r2SCAN predicts that Al4PN3 [R3m] has a unit cell volume (hexagonal axes, Z = 3) of 297.5 Å³.
PBEsol gives half-Heusler CoGeV a unit cell volume of 161.6 Å³ and a number of formula units Z of 4.
r2SCAN predicts that Bi2K2SnZn [#156] has a unit cell volume of 230.0 Å³ and a number of atoms in the cell of 6.
r2SCAN predicts that Li2MgO2 [#164] has a unit cell volume (Z = 1) of 42.10 Å³.
r²SCAN+rVV10 predicts that Ca2InOSr [#123] has a unit cell volume (Z = 1) of 122.0 Å³.
PBE+D3(BJ) gives As [Pm-3m] a unit cell volume of 19.43 Å³, a number of atoms in the cell of 1 and a volume per atom of 19.43 Å³.
r2SCAN predicts that Rb2S4Zn3 [#72] has a unit cell volume of 864.4 Å³ and a number of atoms in the cell of 36.
PET-MAD-S 1.6 (machine-learned potential) predicts that MgPbTe4Zn2 [#38] has a unit cell volume of 544.9 Å³ and a number of atoms in the cell of 16.
r2SCAN predicts that Co3Mn [#59] has a unit cell volume of 93.12 Å³ and a number of formula units Z of 2.
MACE-MPA-0 (machine-learned potential) predicts that Ga3P2As [C222] has a unit cell volume of 522.1 Å³ and a number of atoms in the cell of 24.
PBEsol gives AlGaPSb [#26] a unit cell volume of 194.3 Å³ and a number of formula units Z of 2.
r²SCAN+rVV10 predicts that Ba8AgAs5 [I-4] has a unit cell volume (Z = 2) of 987.6 Å³ and a volume per atom of 35.27 Å³.